AM05 predicts that SrAuSb in No. 187 has a frequency of the lowest Γ-point optical mode (negative values denote imaginary frequencies) of 28.17 cm-1. r2SCAN predicts that tychite (Na6Mg2(CO3)4(SO4)) has a 11 component of the elastic stiffness tensor in Voigt notation of 112 GPa, a 12 component of the elastic stiffness tensor in Voigt notation of 39.2 GPa and a 44 component of the elastic stiffness tensor in Voigt notation of 39.5 GPa. r²SCAN+rVV10 predicts that Ag5Pd in No. 189 has a density of states within about 0.2 eV of the Fermi energy of 0.263 states/eV per atom. r²SCAN+U gives K3UI2Cl6 in C2/m a magnitude of the spin contribution to the uranium magnetic moment in the presence of SOC of 1.08 μ_B and a net spin magnetisation including spin-orbit coupling of 0.93 μB per formula unit. r2SCAN gives La3Ru2Cu in P4/mmm a R(450 nm) of 54 %, a R(550 nm) of 57 %, a R(633 nm) of 56 % and a R(650 nm) of 56 %. r²SCAN+rVV10 predicts that Rb2Li6Ca3B24F8 in P4/mmm has a volume of 10.4 Å³ per atom. r2SCAN predicts that Rh3CuTi4 in P4/mmm has a heat of formation of -0.62 eV/atom. r2SCAN gives Ag2Cr3NbS8 in No. 1 a theoretical min. direct gap of 1.15 eV. HSE06 predicts that the (As_Ga + As_Ga) complex in cubic gallium arsenide (remark: the host may rearrange around As_Ga–As_Ga(0); at or just beyond a band edge in HSE06) has an ε(0/2-) − E_v of 1.40 eV and an E_c − ε(0/2-) of -0.05 eV. HSE06 predicts that AgCu2TaS4 in No. 111 has a theoretical min. direct gap of 3.36 eV, a theoretical band gap with SOC of 2.75 eV and a theoretical E_g^dir (with SOC) of 3.32 eV. r²SCAN+U gives Rb3CeV2O8 in No. 164 a saturation magnetisation μ_0M_s of 0.045 T. r2SCAN gives Tm3Au3Sb4 in No. 220 (calculated at 300 K) a force from third-order IFCs as % of that from second-order IFCs at classical thermal displacements of 20, a four-phonon scattering as a percentage of all scattering of heat-carrying phonons of 5 and a coherences' conductivity κ_C as a percentage of total lattice thermal conductivity of 10.